Simulation summary

Formula, Symmetry, System, Functional, Remark, Result
Pd2Ni6N, Fm-3m, "(111)-oriented surface, 16.9 Å slab", DFT-HSE06, -, vacuum work function 5.18 eV
MgCd2Cl6, C2/m, "2D form, 3 layers thick", r2SCAN+D4, -, surface IP 8.30 eV
SrY2S3, Immm, -, rSCAN, doubtful: it includes the strain energy of another functional's geometry, formation energy -2.29 eV atom⁻¹
RuIr2Cu, P4/mmm, -, PBEsol+SOC, -, density of electronic states g(E) within roughly 0.2 eV on either side of the Fermi level 0.806 states/eV per atom; avg. Fermi velocity v_F 4.568 10⁵ m/s
MgAlON, Pca21, -, DFT-r2SCAN, -, V_zz(Mg) -1.37 ×10²¹ V/m²; quadrupole asymmetry parameter for magnesium 0.52; absolute value of eQV_zz/h at the magnesium nucleus 6.59 MHz; Mg NQR frequency ν_NQR (highest line) 1.88 MHz; V_zz(Al) 2.10 ×10²¹ V/m²; quadrupole asymmetry parameter for aluminum 0.14
Fe2Co2Al3Si, P4/mmm, uniaxially strained by +1% along [001], PBEsol+DMFT, -, largest screened d-shell local moment in the paramagnetic phase 0.421 Bohr magnetons; largest instantaneous d-electron local moment 1.659 Bohr magnetons; QP mass enhancement 1.529
MgTiCu4In2, P4/mmm, -, DFT-r2SCAN, -, elastic stiffness constant C11 202 GPa; elastic stiffness constant C12 24.5 GPa; elastic stiffness constant C13 94.2 GPa; elastic stiffness constant C33 135 GPa; elastic stiffness constant C44 72.3 GPa; elastic stiffness constant C66 19.5 GPa
SmMgIn, P-62m, -, r2SCAN + SOC, "The undoped crystal's own electrons and holes change the coefficient by 10 μV/K or more up to 10²⁰ per cm³ at 300 K, up to 10²¹ at 600 K and up to 10²¹ at 900 K, and the second set's often at heavier doping and lower temperature too. Those values, of which some even have their sign reversed, hang on the overlap, and on giving electrons and holes the same relaxation time. r2SCAN can close a real gap. In the DFT code and without spin-orbit coupling, HSE06 gives these bands no gap", thermoelectric power of the undoped crystal at 300 K -15 uV/K; thermoelectric power of the undoped crystal at 600 K -26 uV/K; thermoelectric power of the undoped crystal at 900 K -24 uV/K